compound, space group, method, remark, unit cell volume (12 atoms) [Å³]
MoAl2, Fm-3m, r2SCAN meta-GGA, doubtful, 226.1